Calculated properties

- SnSe2 in I-42d: DFT-HSE06 unit cell volume 402.2 Å³, number of formula units Z 4
- rhombohedral Ce$_4$Fe$_3$B$_6$ in R$\bar{3}$m: DFT-r2SCAN unit cell volume (hexagonal axes, 39 atoms) 538.2 Å³